Computed values

Calculations on orthorhombic NiBi2 (Pnma) with r2SCAN+rVV10 yield an unscreened free-carrier plasma energy ħω_p of 4.00 eV, a lowest bare plasma energy over all polarisations of 3.03 eV, a position of the lowest plasmon resonance of 15.63 eV, a localized surface plasmon resonance quality factor −ε1/ε2 at 633 nm of 0.15, a percentage of solar radiation absorbed by an opaque slab of 36 % and a VLT (10 nm film) of 17 %.